At the r²SCAN with HSE06 band edges level, S vacancy in 8H-ZnS (space group P63mc) (site 2b at 1/3 2/3 0.47) (remark: further charges may be stable) shows a ZPL (h⁺ capture at q = +1) of 2.04 eV, a relaxation energy E_rel (hole capture, initial charge +1) of 1.12 eV, an avg. phonon energy (h⁺ capture at q = +1) of 19 meV, a lower bound on the electron–phonon coupling strength (Huang–Rhys S) for hole capture at defect charge +1 of 60.4, a classical activation energy for non-radiative capture of a hole by the defect with charge +1 of 0.19 eV and an emission peak energy for radiative hole capture in charge state +1 of 0.92 eV. According to r²SCAN+rVV10 with HSE06 band edges, a substitutional N impurity at the Sb site in wurtzite aluminium antimonide has a ZPL (h⁺ capture at q = -1) of 1.26 eV, a relaxation energy E_rel (hole capture, initial charge -1) of 0.06 eV, an emission peak energy for radiative hole capture in charge state -1 of 1.20 eV and an emission linewidth at 300 K for hole capture by the -1 charge state of 0.13 eV. According to r²SCAN+rVV10 with HSE06 band edges, a substitutional O impurity at the S site in rhombohedral boron monosulfide has a ZPL (h⁺ capture at q = -1) of 2.32 eV, a relaxation energy E_rel (hole capture, initial charge -1) of 0.61 eV, an avg. phonon energy (h⁺ capture at q = -1) of 47 meV, a lower bound on the electron–phonon coupling strength (Huang–Rhys S) for hole capture at defect charge -1 of 13.0, a classical activation energy for non-radiative capture of a hole by the defect with charge -1 of 1.19 eV and an emission peak energy for radiative hole capture in charge state -1 of 1.71 eV. According to r²SCAN with HSE06 band edges, P on the Al site in ordered In₀.₅Al₀.₅P (space group P4̄m2) has a ZPL (h⁺ capture at q = 0) of 1.27 eV, a relaxation energy E_rel (hole capture, initial charge 0) of 0.27 eV, an avg. phonon energy (h⁺ capture at q = 0) of 36 meV, a lower bound on the electron–phonon coupling strength (Huang–Rhys S) for hole capture at defect charge 0 of 7.5, a classical activation energy for non-radiative capture of a hole by the defect with charge 0 of 0.93 eV and an emission peak energy for radiative hole capture in charge state 0 of 1.00 eV. At the r²SCAN with HSE06 band edges level, Ca on Ge's site in CaGe2O5 (space group Pbam) (site 4h at 0.11 0.65 0.5) (remark: further charges may be stable) shows a no-phonon line energy for electron trapping by the defect in charge state -1 of 2.37 eV, a dFC (electron capture, initial charge state -1) of 1.25 eV, an average phonon energy for electron capture in charge state -1 of 66 meV, a lower limit of the Huang-Rhys parameter for electron capture at q = -1 of 18.9, a configuration-coordinate crossing-point barrier for electron capture by the -1 charge state of 0.25 eV and an emission peak energy for radiative electron capture in charge state -1 of 1.12 eV. According to r²SCAN with HSE06 band edges, interstitial W in zinc-blende gallium monoarsenide (space group F4̄3m) has a ZPL (h⁺ capture at q = 0) of 0.85 eV, a relaxation energy E_rel (hole capture, initial charge 0) of 0.18 eV, an avg. phonon energy (h⁺ capture at q = 0) of 20 meV, a lower bound on the electron–phonon coupling strength (Huang–Rhys S) for hole capture at defect charge 0 of 9.1, a classical activation energy for non-radiative capture of a hole by the defect with charge 0 of 0.61 eV and an emission peak energy for radiative hole capture in charge state 0 of 0.67 eV. At the r²SCAN with HSE06 band edges level, a substitutional Ni impurity at the Pt site in CaCl2-type platinic oxide (remark: further charges may be stable) shows a no-phonon line energy for electron trapping by the defect in charge state 0 of 1.03 eV, a dFC (electron capture, initial charge state 0) of 0.07 eV, an emission peak energy for radiative electron capture in charge state 0 of 0.96 eV and a PL FWHM (300 K, electron capture, initial charge 0) of 0.15 eV. At the r²SCAN+rVV10 with HSE06 band edges level, a Se self-interstitial in ordered Mg₀.₂₅Cd₀.₇₅Se (space group P4̄3m) shows a no-phonon line energy for electron trapping by the defect in charge state +1 of 1.62 eV, a dFC (electron capture, initial charge state +1) of 0.28 eV, an average phonon energy for electron capture in charge state +1 of 24 meV, a lower limit of the Huang-Rhys parameter for electron capture at q = +1 of 11.6, a configuration-coordinate crossing-point barrier for electron capture by the +1 charge state of 1.61 eV and an emission peak energy for radiative electron capture in charge state +1 of 1.34 eV. At the r²SCAN with HSE06 band edges level, a substitutional Cl impurity at the O site in indium orthoniobate (space group C2/m) (on the 4i (0.13, 0, 0.99) site) (remark: further charges may be stable) shows a ZPL (h⁺ capture at q = 0) of 3.86 eV, a relaxation energy E_rel (hole capture, initial charge 0) of 0.77 eV, an avg. phonon energy (h⁺ capture at q = 0) of 79 meV, a classical activation energy for non-radiative capture of a hole by the defect with charge 0 of 3.10 eV, an emission peak energy for radiative hole capture in charge state 0 of 3.09 eV and an emission linewidth at 300 K for hole capture by the 0 charge state of 0.61 eV. At the r²SCAN with HSE06 band edges level, a substitutional Ge impurity at the P site in CdAsP (space group I2₁2₁2₁) shows a no-phonon line energy for electron trapping by the defect in charge state 0 of 0.99 eV, a dFC (electron capture, initial charge state 0) of 0.18 eV, an average phonon energy for electron capture in charge state 0 of 18 meV and an emission peak energy for radiative electron capture in charge state 0 of 0.81 eV. According to r²SCAN with HSE06 band edges, a substitutional Nb impurity at the Ti site in BT2 (space group Pnma) (Wyck. 4c, x/a = 0.27, y/b = 0.25, z/c = 0.9) has a ZPL (h⁺ capture at q = 0) of 3.85 eV, a relaxation energy E_rel (hole capture, initial charge 0) of 0.79 eV, an avg. phonon energy (h⁺ capture at q = 0) of 83 meV, a lower bound on the electron–phonon coupling strength (Huang–Rhys S) for hole capture at defect charge 0 of 9.5, a classical activation energy for non-radiative capture of a hole by the defect with charge 0 of 2.94 eV and an emission peak energy for radiative hole capture in charge state 0 of 3.05 eV. At the r²SCAN with HSE06 band edges level, an O self-interstitial in Ba₄Nb₂TeO₁₂ (space group R3m) (remark: further charges may be stable) shows a ZPL (h⁺ capture at q = -2) of 2.51 eV and a classical activation energy for non-radiative capture of a hole by the defect with charge -2 of 0.07 eV. At the r²SCAN with HSE06 band edges level, the N vacancy in Ba₅Si₂N₆ (space group P2₁2₁2₁) (at (0.16, 0.74, 0.71), Wyckoff 4a) (remark: further charges may be stable) shows a no-phonon line energy for electron trapping by the defect in charge state +2 of 1.26 eV, a dFC (electron capture, initial charge state +2) of 0.60 eV, an average phonon energy for electron capture in charge state +2 of 51 meV, a lower limit of the Huang-Rhys parameter for electron capture at q = +2 of 11.7, a configuration-coordinate crossing-point barrier for electron capture by the +2 charge state of 0.18 eV and an emission peak energy for radiative electron capture in charge state +2 of 0.66 eV. According to r²SCAN with HSE06 band edges, a substitutional Eu impurity at the Tm site in double perovskite Ba₂TmNbO₆ has a no-phonon line energy for electron trapping by the defect in charge state +1 of 3.33 eV, a dFC (electron capture, initial charge state +1) of 0.55 eV, an average phonon energy for electron capture in charge state +1 of 96 meV, a configuration-coordinate crossing-point barrier for electron capture by the +1 charge state of 3.53 eV, an emission peak energy for radiative electron capture in charge state +1 of 2.78 eV and a PL FWHM (300 K, electron capture, initial charge +1) of 0.55 eV. At the r²SCAN+rVV10 with HSE06 band edges level, a Mo self-interstitial in alpha-hafnium molybdate shows a no-phonon line energy for electron trapping by the defect in charge state +4 of 2.67 eV, a dFC (electron capture, initial charge state +4) of 0.63 eV, an average phonon energy for electron capture in charge state +4 of 78 meV, a lower limit of the Huang-Rhys parameter for electron capture at q = +4 of 8.0 and an emission peak energy for radiative electron capture in charge state +4 of 2.04 eV. At the r²SCAN with HSE06 band edges level, Al on Zr's site in SrZr(PO4)2 (space group P-1) (remark: further charges may be stable) shows a no-phonon line energy for electron trapping by the defect in charge state 0 of 4.23 eV, a dFC (electron capture, initial charge state 0) of 1.55 eV, an average phonon energy for electron capture in charge state 0 of 77 meV, a lower limit of the Huang-Rhys parameter for electron capture at q = 0 of 20.2, a configuration-coordinate crossing-point barrier for electron capture by the 0 charge state of 1.15 eV and an emission peak energy for radiative electron capture in charge state 0 of 2.67 eV. At the r²SCAN+rVV10 with HSE06 band edges level, interstitial H in Cu2MoS4 (space group P-42m) shows a ZPL (h⁺ capture at q = 0) of 1.00 eV, a relaxation energy E_rel (hole capture, initial charge 0) of 0.17 eV, an avg. phonon energy (h⁺ capture at q = 0) of 46 meV, an emission peak energy for radiative hole capture in charge state 0 of 0.83 eV and an emission linewidth at 300 K for hole capture by the 0 charge state of 0.24 eV. According to r²SCAN+rVV10 with HSE06 band edges, Bi on the Sn site in BiSnBS₄ (space group P2₁) (remark: further charges may be stable) has a ZPL (h⁺ capture at q = -1) of 1.44 eV, a relaxation energy E_rel (hole capture, initial charge -1) of 0.87 eV, an avg. phonon energy (h⁺ capture at q = -1) of 14 meV, a lower bound on the electron–phonon coupling strength (Huang–Rhys S) for hole capture at defect charge -1 of 62.1, a classical activation energy for non-radiative capture of a hole by the defect with charge -1 of 0.10 eV and an emission peak energy for radiative hole capture in charge state -1 of 0.58 eV. According to r²SCAN with HSE06 band edges, a substitutional N impurity at the O site in ordered Hf₀.₅Zr₀.₅O₂ (space group P2₁) (at (0.43, 0.14, 0.37), Wyckoff 2a) (remark: further charges may be stable) has a no-phonon line energy for electron trapping by the defect in charge state 0 of 3.52 eV, a dFC (electron capture, initial charge state 0) of 1.06 eV, an average phonon energy for electron capture in charge state 0 of 54 meV, a lower limit of the Huang-Rhys parameter for electron capture at q = 0 of 19.6 and an emission peak energy for radiative electron capture in charge state 0 of 2.46 eV. At the r²SCAN with HSE06 band edges level, Na on the K site in moskvinite-(Y) (KNa₂YSi₆O₁₅) shows a no-phonon line energy for electron trapping by the defect in charge state +1 of 5.43 eV, a dFC (electron capture, initial charge state +1) of 1.57 eV, an average phonon energy for electron capture in charge state +1 of 78 meV, a lower limit of the Huang-Rhys parameter for electron capture at q = +1 of 20.2, a configuration-coordinate crossing-point barrier for electron capture by the +1 charge state of 2.39 eV and an emission peak energy for radiative electron capture in charge state +1 of 3.87 eV. At the r²SCAN with HSE06 band edges level, Mg on the In site in Mg₂InPN₄ (space group Pmn2₁) (remark: further charges may be stable) shows a no-phonon line energy for electron trapping by the defect in charge state 0 of 2.49 eV, a dFC (electron capture, initial charge state 0) of 0.55 eV, an average phonon energy for electron capture in charge state 0 of 78 meV, a lower limit of the Huang-Rhys parameter for electron capture at q = 0 of 7.1, a configuration-coordinate crossing-point barrier for electron capture by the 0 charge state of 1.72 eV and an emission peak energy for radiative electron capture in charge state 0 of 1.94 eV. At the r²SCAN+rVV10 with HSE06 band edges level, interstitial H in PtN₂S₂ (space group C2/m) shows a ZPL (h⁺ capture at q = 0) of 1.54 eV, a relaxation energy E_rel (hole capture, initial charge 0) of 0.73 eV, an emission peak energy for radiative hole capture in charge state 0 of 0.81 eV and an emission linewidth at 300 K for hole capture by the 0 charge state of 0.47 eV. According to r²SCAN with HSE06 band edges, a substitutional vanadium impurity at the Al site in Ag₂Al₂SeS₃ (space group C2) has a no-phonon line energy for electron trapping by the defect in charge state +1 of 2.03 eV, a dFC (electron capture, initial charge state +1) of 0.22 eV, an average phonon energy for electron capture in charge state +1 of 43 meV, a lower limit of the Huang-Rhys parameter for electron capture at q = +1 of 5.2, a configuration-coordinate crossing-point barrier for electron capture by the +1 charge state of 3.66 eV and an emission peak energy for radiative electron capture in charge state +1 of 1.80 eV. At the r²SCAN with HSE06 band edges level, a substitutional Mg impurity at the Lu site in lutetium disilicate (space group C2/m) (remark: further charges may be stable) shows a no-phonon line energy for electron trapping by the defect in charge state 0 of 4.94 eV, a dFC (electron capture, initial charge state 0) of 1.40 eV, an average phonon energy for electron capture in charge state 0 of 71 meV, a lower limit of the Huang-Rhys parameter for electron capture at q = 0 of 19.8, a configuration-coordinate crossing-point barrier for electron capture by the 0 charge state of 2.23 eV and an emission peak energy for radiative electron capture in charge state 0 of 3.54 eV. According to r²SCAN with HSE06 band edges, an O self-interstitial in calcium titanium oxide Ca₂TiO₄ (space group Pnma) has a ZPL (h⁺ capture at q = -2) of 2.94 eV, a relaxation energy E_rel (hole capture, initial charge -2) of 1.25 eV, an avg. phonon energy (h⁺ capture at q = -2) of 43 meV, a lower bound on the electron–phonon coupling strength (Huang–Rhys S) for hole capture at defect charge -2 of 29.1, a classical activation energy for non-radiative capture of a hole by the defect with charge -2 of 0.58 eV and an emission peak energy for radiative hole capture in charge state -2 of 1.69 eV. At the r²SCAN with HSE06 band edges level, a Pb self-interstitial in PX-phase lead titanium oxide (remark: further charges may be stable) shows a ZPL (h⁺ capture at q = +1) of 2.22 eV, a relaxation energy E_rel (hole capture, initial charge +1) of 0.43 eV, an avg. phonon energy (h⁺ capture at q = +1) of 41 meV, a lower bound on the electron–phonon coupling strength (Huang–Rhys S) for hole capture at defect charge +1 of 10.3, a classical activation energy for non-radiative capture of a hole by the defect with charge +1 of 1.90 eV and an emission peak energy for radiative hole capture in charge state +1 of 1.80 eV. At the HSE06 level, interstitial Hf in HfO2 (space group Pca21) shows a ZPL (h⁺ capture at q = +3) of 3.63 eV and an avg. phonon energy (h⁺ capture at q = +3) of 66 meV. According to r²SCAN with HSE06 band edges, Ba vacancy in Ba3SrZn2W2O12 (space group R3m) (site 3a at 0 0 0.25) has a no-phonon line energy for electron trapping by the defect in charge state +2 of 3.05 eV. According to r²SCAN with HSE06 band edges, the P vacancy in zinc indium tin phosphide ZnIn₂SnP₄ (space group I4̄2m) has a ZPL (h⁺ capture at q = 0) of 0.75 eV, a relaxation energy E_rel (hole capture, initial charge 0) of 0.42 eV, an avg. phonon energy (h⁺ capture at q = 0) of 14 meV, a lower bound on the electron–phonon coupling strength (Huang–Rhys S) for hole capture at defect charge 0 of 30.7 and a classical activation energy for non-radiative capture of a hole by the defect with charge 0 of 0.06 eV. At the r²SCAN+rVV10 with HSE06 band edges level, a substitutional Ni impurity at the Al site in gold aluminum selenide AuAlSe₂ (space group Ibam) shows a ZPL (h⁺ capture at q = -2) of 1.82 eV, a relaxation energy E_rel (hole capture, initial charge -2) of 0.26 eV, an avg. phonon energy (h⁺ capture at q = -2) of 20 meV, a classical activation energy for non-radiative capture of a hole by the defect with charge -2 of 2.33 eV, an emission peak energy for radiative hole capture in charge state -2 of 1.56 eV and an emission linewidth at 300 K for hole capture by the -2 charge state of 0.28 eV. According to r²SCAN with HSE06 band edges, interstitial Ar in anatase titanium(IV) oxide has a no-phonon line energy for electron trapping by the defect in charge state +1 of 2.29 eV, a dFC (electron capture, initial charge state +1) of 0.99 eV, an average phonon energy for electron capture in charge state +1 of 52 meV, a configuration-coordinate crossing-point barrier for electron capture by the +1 charge state of 0.43 eV, an emission peak energy for radiative electron capture in charge state +1 of 1.30 eV and a PL FWHM (300 K, electron capture, initial charge +1) of 0.61 eV. At the r²SCAN with HSE06 band edges level, Er on Ca's site in Ca2ThSi8O20 (space group I422) shows a ZPL (h⁺ capture at q = 0) of 5.95 eV, a relaxation energy E_rel (hole capture, initial charge 0) of 1.12 eV, an avg. phonon energy (h⁺ capture at q = 0) of 70 meV, a classical activation energy for non-radiative capture of a hole by the defect with charge 0 of 5.21 eV, an emission peak energy for radiative hole capture in charge state 0 of 4.83 eV and an emission linewidth at 300 K for hole capture by the 0 charge state of 0.71 eV.